Calculated properties

compound, space group, case, method, E_surf [J m-2]
LiBa₃Ru₂O₉ (0 1 0), "Cmcm, No. 63", "outermost layer Ba, subsurface a half layer of Li₂O₂ and 4 O", r2SCAN, 0.67
BaTa₂O₆ (1 1 0), "Pbam, No. 55", -, r2SCAN, 1.03
alpha-AlF₃ (112̄0), -, -, r2SCAN, 1.12
Cr2UO6, P-31m, (11-22) surface, r2SCAN, 1.50
Sc₃MgC (1 1 1), "Pm3̄m, No. 221", -, r2SCAN, 1.63
CaBi2F12, P-1, "(010) surface, ending in 2 F over Bi, 4 F and Ca", r²SCAN+rVV10, 0.30
ilmenite-type NiTiO₃ (101̄7), -, -, r2SCAN, 1.14
V₃SiC (1 3 0), "Cmcm, No. 63", "outermost layer Si, subsurface V", r2SCAN, 2.00